{"compound": "O2 Sb1", "space_group": "No. 155", "method": "r2SCAN+rVV10", "unit cell volume (hexagonal axes, 63 atoms) [Å³]": 874.4, "volume per atom [Å³]": 13.88}
{"compound": "N4 Nb3 Ta1", "space_group": "No. 25", "method": "GGA-PBEsol", "unit cell volume [Å³]": 85.10, "number of formula units Z": 1, "volume per atom [Å³]": 10.64}
{"compound": "Al1 Mo1 Ti1 W1", "space_group": "No. 99", "method": "r²SCAN", "unit-cell volume (Z = 1) [Å³]": 62.82}
{"compound": "CsOH", "space_group": "Cmc21", "method": "r2SCAN+rVV10", "unit cell volume (Z = 4) [Å³]": 213.8}
{"compound": "MoCo2Pt", "space_group": "I-4m2", "method": "r²SCAN", "volume of the conventional unit cell [Å³]": 104.4, "number of atoms in the cell": 8, "volume per atom [Å³]": 13.05}
{"compound": "ordered Ba0.5Sr0.5NiRh2In4", "space_group": "No. 10", "method": "PET-OMat-S (machine-learned potential)", "unit cell volume (16 atoms) [Å³]": 355.5}
{"compound": "Al3 As2 Sb1", "space_group": "No. 44", "method": "revPBE", "cell volume V (12 atoms) [Å³]": 315.9}
{"compound": "Ru1 Si1 Y1", "space_group": "No. 129", "method": "PET-OMat-S (machine-learned potential)", "unit cell volume [Å³]": 116.1, "number of atoms in the cell": 6}
{"compound": "Hg1 S3 Sn2", "space_group": "No. 139", "method": "LDA", "unit cell volume [Å³]": 260.8, "number of formula units Z": 2}
{"compound": "rutile SnO2", "space_group": "No. 136", "method": "r²SCAN", "volume of the conventional unit cell (Z = 2) [Å³]": 72.60}
{"compound": "Ba3 Mg3 Zn8", "space_group": "No. 71", "method": "r²SCAN", "volume of the unit cell (Z = 2) [Å³]": 665.8}
{"compound": "ordered MoSe1.6Te0.4", "space_group": "No. 8", "method": "PET-MAD-S 1.6+D3(BJ) (machine-learned potential)", "conventional cell volume (30 atoms) [Å³]": 651.9}
{"compound": "GeSb2Se4", "space_group": "R3m", "method": "vdW-DF-cx", "unit-cell volume (hexagonal axes, 21 atoms) [Å³]": 531.2}
{"compound": "Co1 In1 Ni2 Sb1", "space_group": "No. 156", "method": "MACE-MPA-0 (machine-learned potential)", "unit-cell volume [Å³]": 78.62, "number of atoms in the cell": 5, "volume per atom [Å³]": 15.72}
{"compound": "Al2 Ga1 In2 Sb5", "space_group": "No. 44", "method": "GGA-PBE", "unit cell volume [Å³]": 650.7, "number of formula units Z": 2}
{"compound": "Ge1 In1 Pt6", "space_group": "No. 121", "method": "vdW-DF3-opt2", "unit-cell volume [Å³]": 253.2, "number of formula units Z": 2, "volume per atom [Å³]": 15.82}